Crystal	Symmetry	System	Method	Remark	Result
Tm$_2$Te$_5$	Cmcm	-	r2SCAN+rVV10	4f levels left out	calculated energy gap including spin-orbit interaction 0.00 eV
La$_2$HfSe$_5$	Pnma	-	r²SCAN	-	α$_e$ 1.33; electron polaron stabilization energy 30 meV; electron-polaron mass m$_{pol}$ 0.93 m_e; Fröhlich coupling constant α for holes 1.06; hole polaron stabilization energy 24 meV; hole-polaron mass m$_{pol}$ 0.52 m_e
RuIrCo4	Amm2	-	GGA-PBEsol	-	ΔE$_f$ 0.07 eV per atom
LuAuSi	P$\bar{6}$m2	-	r²SCAN	-	electric field gradient (EFG) V$_{zz}$ at silicon nuclei 3.52 ×10²¹ V/m²; asymmetry parameter η of the Si EFG tensor 0.00
Y$_2$Ni$_2$Rh$_5$Zn	P4/mbm	-	r²SCAN	-	electric field gradient (EFG) V$_{zz}$ at yttrium nuclei -3.95 ×10²¹ V/m²; asymmetry parameter η of the Y EFG tensor 0.22; electric field gradient (EFG) V$_{zz}$ at nickel nuclei 1.50 ×10²¹ V/m²; asymmetry parameter η of the Ni EFG tensor 0.62; magnitude of the Ni quadrupole coupling constant 5.88 MHz; highest pure quadrupole resonance frequency of nickel 3.13 MHz
PZT 60/40	Cmm2	holes	r2SCAN+SOC	-	Seebeck coefficient S at room temperature and doping concentration 1e+18 cm⁻³ 496 uV/K; Seebeck coefficient S at room temperature and doping concentration 1e+19 cm⁻³ 299 uV/K; Seebeck coefficient S at room temperature and doping concentration 1e+20 cm⁻³ 120 uV/K; Seebeck coefficient S at room temperature and doping concentration 1e+21 cm⁻³ 26 uV/K
germanium disulfide	I$\bar{4}$2d	cobalt-for-germanium substitution	HSE	-	trap level E$_t$ − E$_v$ (+/0) 0.03 eV; trap depth E$_c$ − E$_t$ (+/0) 3.67 eV; trap level E$_t$ − E$_v$ (0/-) 0.91 eV; trap depth E$_c$ − E$_t$ (0/-) 2.79 eV; trap level E$_t$ − E$_v$ (-/2-) 2.02 eV; trap depth E$_c$ − E$_t$ (-/2-) 1.68 eV
Sr$_2$RuH$_6$	Fm$\bar{3}$m	electrons	HSE06+SOC	-	Seebeck coefficient S at room temperature and doping concentration 1e+18 cm⁻³ -554 uV/K; Seebeck coefficient S at room temperature and doping concentration 1e+19 cm⁻³ -357 uV/K; Seebeck coefficient S at room temperature and doping concentration 1e+20 cm⁻³ -172 uV/K; Seebeck coefficient S at room temperature and doping concentration 1e+21 cm⁻³ -52 uV/K
Cs2AuH5	I4mm	-2% biaxial strain in the (001) plane	HSE03	-	calculated direct band gap 2.074 eV; directionally averaged hole effective mass (harmonic mean) 1.371 m_e
formicaite (calcium formate)	-	-	r2SCAN+rVV10	-	H–C nearest-neighbor distance 1.10 Å; C–O nearest-neighbor distance 1.25 Å; Ca–O nearest-neighbor distance 2.31 Å
La$_2$AuAl$_7$	P4mm	-	HISS	doubtful: the average over energy may be far from the value at the Fermi level itself, and can even change the other way	D(E) averaged from about 0.2 eV below to about 0.2 eV above E$_F$ 0.285 states/eV per atom
bixbyite indium oxide	-	vacancy on the oxygen sublattice next to a carbon-for-oxygen substitution	PBE0	the host may rearrange around C_O–v_O(+4)	binding energy of the complex (C$_\text{O}$[2+] + V$_\text{O}$[2+] -> (C$_\text{O}$-V$_\text{O}$)[4+], energy cost of separating the pair) -0.12 eV